r²SCAN gives the (11-20) surface of HfTiP (space group P-62m, hexagonal) (terminated by Ti over 2 Hf and, on the other side, terminated by 2 Ti over 3 P) a mean surface energy γ of 2.10 J/m2 and a half the trace of the mean surface stress tensor (tensile positive) of 2.1 N/m.

r²SCAN+rVV10 gives K2PbSnS4 (space group Pmn21, orthorhombic) a V_zz(Sn) of 6.18 ×10²¹ V/m² and an asymmetry parameter η of the Sn EFG tensor of 0.55.